Simulation summary

AcBeGaO4 (space group I-4) by r²SCAN -> unit-cell volume (14 atoms) 193.5 Å³
Au3Ti2Zn (space group P-3m1) by r²SCAN -> unit-cell volume (Z = 2) 198.8 Å³
Ca2In3Ir (space group P6_3/mmc) by r²SCAN -> unit-cell volume 276.7 Å³, number of atoms in the cell 12
P4Se2S2 (space group Cmc21) by r²SCAN+D4 -> unit-cell volume 879.4 Å³, number of formula units Z 4
Mo3S7SeW (space group P3m1) by PBE+D3(BJ) -> unit-cell volume 211.1 Å³, number of atoms in the cell 12
MgZn2O3 (space group P3m1) by GGA-PBEsol -> unit-cell volume (6 atoms) 71.12 Å³
Bi2CoNiO6 (space group P4mm) by SevenNet-0 (machine-learned potential) -> unit-cell volume 126.0 Å³, number of atoms in the cell 10
Zr2GaN (space group R3m) by MACE-MPA-0 (machine-learned potential) -> unit-cell volume (hexagonal axes, 12 atoms) 194.6 Å³, volume per atom 16.22 Å³